{"compound": "AlBi2IS4", "space_group": "No. 12", "method": "r²SCAN+rVV10 shifted to the HSE06 gap", "refractive index at long wavelengths": 2.95, "electronic permittivity": 8.72, "refractive index at 589 nm": 3.32, "birefringence at long wavelengths": 0.308, "birefringence at 589 nm": 0.421, "onset of direct absorption at 1 per μm [eV]": 2.35}